Calculated properties

| Compound | Symmetry | Functional | Result |
|---|---|---|---|
| Pd6Ag5Bi | Cmmm | DFT (r2SCAN) | unscreened plasma energy of free electrons 4.69 eV; least unscreened plasma energy over polarisations 4.26 eV; plasmonic quality −ε1/ε2 at 633 nm 0.40; sunlight absorbed by an opaque piece 35 %; daylight through a 10 nm film 27 %; width of hyperbolic range 0.00 eV |
| tetragonal ZnAgHf | P4/nmm | DFT (r2SCAN) | unscreened plasma energy of free electrons 4.57 eV; least unscreened plasma energy over polarisations 4.47 eV; lowest plasmon 13.18 eV; plasmonic quality −ε1/ε2 at 633 nm 0.04; sunlight absorbed by an opaque piece 38 %; daylight through a 10 nm film 18 % |